DFT results

- Rb3Ag2CdCl9 [P-3m1]: r2SCAN+rVV10 free-carrier plasma frequency 1.70 eV, root mean square (RMS) electron velocity on the Fermi surface 3.62 ×10⁵ m/s, electrical resistivity times electron MFP 67.2 ×10⁻¹⁶ Ω m², ħω_p,min 1.44 eV, max. plasma freq. 1.81 eV, resistivity scaling figure of merit ρλ for the best axis 60.1 ×10⁻¹⁶ Ω m²
- Mg3Zn2O5 [C2/m]: DFT-PBEsol wavenumber of the lowest-lying optical phonon at the Brillouin zone centre (negative if imaginary) 134.3 1/cm, relative permittivity εr (electronic contribution, averaged over directions) 3.990, directionally averaged long-wavelength refractive index 1.997
- monoclinic BiGeSe4 [P21/c]: r2SCAN+rVV10 mean atomic volume 29.2 A^3/atom
- monoclinic Ba2CaMgCd2Sb2As2 [Cm]: DFT-r2SCAN formation energy from the elements -0.96 eV atom⁻¹
- rhombohedral RbYbO2 [R-3m]: DFT-r2SCAN effective mass of conduction electrons within the a–b plane 10 m₀, electron effective mass along c 44 m₀
- monoclinic Na2FePdO4 [P2/m]: r2SCAN+U mean atomic volume 11.0 A^3/atom
- Ca6GeSi2 [Immm]: DFT-r2SCAN Ca 3d projected DOS at the Fermi level (states/eV per Ca atom) 0.12, Ge 4s projected DOS at the Fermi level (states/eV per Ge atom) 0.021, Ge 4p projected DOS at the Fermi level (states/eV per Ge atom) 0.16, Si 3p projected DOS at the Fermi level (states/eV per Si atom) 0.11
- tetragonal Ni2AgAl3 [P4/mmm]: MACE-MPA-0 (machine-learned potential) (remark: without LO-TO splitting) ω_max(Γ) 321 1/cm